Computed values

According to r2SCAN meta-GGA, orthorhombic Pd-Tl compound Pd19Tl5 (Pmm2, No. 25) has a unit cell volume (Z = 1) of 391.2 Å³ and a volume per atom of 16.30 Å³.
According to r2SCAN+rVV10, cubic In6Al2O (indium aluminum oxide) (Fm-3m, No. 225) has a unit cell volume (36 atoms) of 799.5 Å³.
According to PET-OMat-S (machine-learned potential), Sc2InGaN4 (Cmmm) has a unit cell volume of 185.0 Å³, a number of atoms in the cell of 16 and a volume per atom of 11.56 Å³.
At the rMS-RPBEl level, tetragonal tungsten(IV) oxide (I4_1/amd, No. 141) shows a unit cell volume of 131.3 Å³, a number of formula units Z of 4 and a volume per atom of 10.95 Å³.
At the PET-OMAD-S (machine-learned potential) level, MgCd7SSe7 (P3m1) shows a unit cell volume (16 atoms) of 439.5 Å³.
At the DFT (PBE) level, tetragonal lutetium oxide iodide (P4/nmm, No. 129) shows a unit cell volume (Z = 2) of 155.6 Å³ and a volume per atom of 25.94 Å³.
At the r2SCAN+rVV10 level, ScY2AlO6 (P-6m2) shows a unit cell volume (10 atoms) of 125.7 Å³ and a volume per atom of 12.57 Å³.
At the PET-OMat-S (machine-learned potential) level, monoclinic ordered Mg0.5Hg0.25Zn0.25S (Cm, No. 8) shows a unit cell volume of 372.2 Å³ and a number of atoms in the cell of 16.